compound & symmetry & system & method & metastable (+2/+1) defect level above the top of the valence band [eV] & metastable (+2/+1) defect level below the bottom of the conduction band [eV] & metastable (+1/0) defect level above the top of the valence band [eV] & metastable (+1/0) defect level below the bottom of the conduction band [eV] & metastable (-1/-2) defect level above the top of the valence band [eV] & metastable (-1/-2) defect level below the bottom of the conduction band [eV] \\
\hline
monoclinic hafnium oxide & P2$_1$/c & tin replacing hafnium neighboring scandium replacing hafnium & HSE06 & 0.23 & 5.45 & 0.15 & 5.54 & 4.91 & 0.77 \\